First-principles data

We ran PET-OMat-S (machine-learned potential) on Cs2CaPb2Te4 (C2/m) and found that its conventional cell volume is 776.4 Å³ and its number of atoms in the cell is 18. When Sc3BSn (Pm-3m) is calculated with PBE, the conventional cell volume (Z = 1) is 100.9 Å³. We ran SOGGA on CdIn3Ir4Rh4Al4 (P-43m) and found that its cell volume V is 236.3 Å³ and its number of atoms in the cell is 16. We ran r2SCAN on Y6Sc2Zn (P4_2/mnm) and found that its conventional cell volume (18 atoms) is 527.0 Å³. We ran HSE06 on Mg2Hg2SeS3 (Pm) and found that its unit-cell volume is 200.9 Å³ and its number of atoms in the cell is 8. When CaCrNb2N4 (Cmcm) is calculated with r2SCAN, the unit cell volume (32 atoms) is 366.1 Å³ and the volume per atom is 11.44 Å³. When marcasite-type NiAs2 is calculated with PBE, the unit cell volume (6 atoms) is 100.3 Å³. We ran WC on ordered IrAl0.5Ga0.5 (Fm-3m) and found that its cell volume is 217.9 Å³ and its number of atoms in the cell is 16. We ran SevenNet-0 (machine-learned potential) on TaVC2 (P4/mmm) and found that its volume of the conventional unit cell (Z = 1) is 40.95 Å³. We ran r2SCAN on Lu7YO12 (I2_12_12_1) and found that its volume of the conventional unit cell is 1122 Å³ and its number of atoms in the cell is 80. We ran r2SCAN on Hf2Co3Si (P6_3/mmc) and found that its volume of the conventional unit cell (12 atoms) is 160.2 Å³. When MnAl2O4 spinel (Fd-3m) is calculated with PBEsol, the cell volume V (Z = 8) is 549.4 Å³. When Nb2AlSiGe (Imm2) is calculated with r2SCAN+SOC, the volume of the unit cell (Z = 2) is 158.8 Å³. When SrLa3Bi4 (P2/c) is calculated with r2SCAN+rVV10, the volume of the unit cell (16 atoms) is 591.5 Å³ and the volume per atom is 36.97 Å³. When ordered Sn0.75Ge0.25O2 (Cmmm) is calculated with PBE, the volume of the unit cell (24 atoms) is 284.9 Å³ and the volume per atom is 11.87 Å³. When AlGa2P3 (I-4m2) is calculated with GFN1-xTB (tight binding), the conventional cell volume is 265.3 Å³, the number of formula units Z is 2 and the volume per atom is 22.10 Å³.